BaMg2(AsO4)2 [R-3], electrons | r²SCAN + spin-orbit coupling | highest power factor over relaxation time (300 K): 2.8 ×10¹⁰ W/(m K² s) | highest power factor over relaxation time (600 K): 7.6 ×10¹⁰ W/(m K² s) | highest power factor over relaxation time (900 K): 13 ×10¹⁰ W/(m K² s)
Lu$_2$MoO$_6$ [C2/c], positive charge carriers (holes) | r²SCAN + spin-orbit coupling | highest power factor over relaxation time (300 K): 7.4 ×10¹⁰ W/(m K² s) | highest power factor over relaxation time (600 K): 9.7 ×10¹⁰ W/(m K² s) | highest power factor over relaxation time (900 K): 11 ×10¹⁰ W/(m K² s)
AuCl [I4$_1$/amd], CB electrons | r²SCAN + spin-orbit coupling | highest power factor over relaxation time (300 K): 2.7 ×10¹⁰ W/(m K² s) | highest power factor over relaxation time (600 K): 13 ×10¹⁰ W/(m K² s) | highest power factor over relaxation time (900 K): 27 ×10¹⁰ W/(m K² s)
Ge8Se7S [P-1], holes | r²SCAN + spin-orbit coupling (remark: The undoped crystal's own electrons and holes change the coefficient by 10 μV/K or more up to 10¹⁸ per cm³ at 900 K, and the second set's often at heavier doping and lower temperature too. Those values hang on the gap, and on giving electrons and holes the same relaxation time. r2SCAN usually makes a gap too narrow. HSE06 gives these bands a gap of 1.39 eV) | highest power factor over relaxation time (300 K): 9.0 ×10¹⁰ W/(m K² s) | highest power factor over relaxation time (600 K): 21 ×10¹⁰ W/(m K² s) | highest power factor over relaxation time (900 K): 33 ×10¹⁰ W/(m K² s)
TeSeO [P21/m], electrons | HSE06 + spin-orbit coupling | highest power factor over relaxation time (300 K): 11 ×10¹⁰ W/(m K² s) | highest power factor over relaxation time (600 K): 40 ×10¹⁰ W/(m K² s) | highest power factor over relaxation time (900 K): 78 ×10¹⁰ W/(m K² s)
monoclinic K$_3$YF$_6$, positive charge carriers (holes) | HSE06 + spin-orbit coupling (remark: The holes are so heavy that they may hop rather than move in bands, which the calculation assumes) | highest power factor over relaxation time (300 K): 4.8 ×10¹⁰ W/(m K² s) | highest power factor over relaxation time (600 K): 4.1 ×10¹⁰ W/(m K² s) | highest power factor over relaxation time (900 K): 3.9 ×10¹⁰ W/(m K² s)
FeSbSe [P21/c], electrons | r²SCAN + spin-orbit coupling (remark: The undoped crystal's own electrons and holes change the coefficient by 10 μV/K or more up to 10¹⁹ per cm³ at 600 K and up to 10²⁰ at 900 K, and the second set's often at heavier doping and lower temperature too. Those values hang on the gap, and on giving electrons and holes the same relaxation time. r2SCAN usually makes a gap too narrow) | highest power factor over relaxation time (300 K): 19 ×10¹⁰ W/(m K² s) | highest power factor over relaxation time (600 K): 40 ×10¹⁰ W/(m K² s) | highest power factor over relaxation time (900 K): 52 ×10¹⁰ W/(m K² s)
antifluorite Li2Te [Fm-3m], holes | r²SCAN + spin-orbit coupling | highest power factor over relaxation time (300 K): 7.6 ×10¹⁰ W/(m K² s) | highest power factor over relaxation time (600 K): 22 ×10¹⁰ W/(m K² s) | highest power factor over relaxation time (900 K): 44 ×10¹⁰ W/(m K² s)
CaHI [P4/nmm], CB electrons | r²SCAN + spin-orbit coupling | highest power factor over relaxation time (300 K): 6.7 ×10¹⁰ W/(m K² s) | highest power factor over relaxation time (600 K): 26 ×10¹⁰ W/(m K² s) | highest power factor over relaxation time (900 K): 49 ×10¹⁰ W/(m K² s)
Mg$_2$C$_3$ [C2/m], positive charge carriers (holes) | r²SCAN + spin-orbit coupling | highest power factor over relaxation time (with a coefficient of at least 100 microvolt per K, 300 K): 9.4 ×10¹⁰ W/(m K² s)
Zr$_2$TiNi$_4$Sb$_4$ [I$\bar{4}$2m], CB electrons | r²SCAN + spin-orbit coupling (remark: The undoped crystal's own electrons and holes change the coefficient by 10 μV/K or more up to 10¹⁸ per cm³ at 600 K and up to 10¹⁹ at 900 K, and the second set's often at heavier doping and lower temperature too. Those values hang on the gap, and on giving electrons and holes the same relaxation time. HSE06 gives these bands a gap of 0.69 eV) | highest power factor over relaxation time (with a coefficient of at least 100 microvolt per K, 300 K): 13 ×10¹⁰ W/(m K² s)
Sb$_2$Te$_5$ [C2/m], CB electrons | HSE06 + spin-orbit coupling | highest power factor over relaxation time (300 K): 8.8 ×10¹⁰ W/(m K² s)